Computed values

When Li$_4$NiTeO$_6$ (C2/m) is calculated with r2SCAN, the conventional cell volume (24 atoms) is 214.6 Å³ and the volume per atom is 8.940 Å³.